Calculations on PdAuAgIn [I-4m2] with HISS yield a cell volume V (8 atoms) of 139.3 Å³.

With r2SCAN, we obtain for OsSbP [P2_1/c] a cell volume V (Z = 4) of 216.5 Å³ and a volume per atom of 18.04 Å³.